Calculated properties

* In5PAsSb3 [R3m]: DFT-r2SCAN frequency of the lowest Γ-point optical mode (negative values denote imaginary frequencies) 27.49 1/cm
* La4AsP2 [Cmcm]: r2SCAN+rVV10 shortest La–P bond length 2.86 angstrom, shortest La–As bond length 3.02 angstrom
* ordered GaP0.25Sb0.75 [Cmmm]: DFT-HSE06 (remark: doubtful: it includes the strain energy of another functional's geometry) formation enthalpy 0.07 eV/atom
* Co7Mg4Sb6 [Im-3m]: DFT-r2SCAN total ms (with SOC) 0.65 μB per formula unit
* ordered Zr2Ga0.5Al0.5 [P4/mcc]: r2SCAN+SOC near-Fermi-level density of states (DOS, window half-width ≈ 0.4 eV) 1.051 states/eV per atom
* WBi6O12 [R-3], shear strain of +4.5% between the [1-100] and [11-20] directions: DFT-HSE06 calculated band gap 3.36 eV
* MnCuTlBr6 [P312]: r2SCAN+U+rVV10 saturation magnetic polarisation Js 0.25 T, spin polarisation at the Fermi level -73 %
* ScSb3Te6 [R-3m]: r2SCAN+D4 calculated minimum vertical gap between the valence and conduction bands 0.86 eV